Q: What does HSE06 give for Pr2Nb2O7Cl2 (C2/m) (remark: 4f levels left out)?
A: The calculated electronic band gap is 4.01 eV.

Q: What does r2SCAN+rVV10 give for amorphous C65B25N10 at 2.802 g/cm³ (remark: a learned potential made the glass; this method failed its lab check; its conductivities tend to be low)?
A: The κAF at 100 K is 0.451 W/m-K, the κAF at 150 K is 0.869 W/m-K, the κAF at 200 K is 1.29 W/m-K, the κAF at 250 K is 1.67 W/m-K, the κAF at 400 K is 2.47 W/m-K and the κAF at 500 K is 2.78 W/m-K.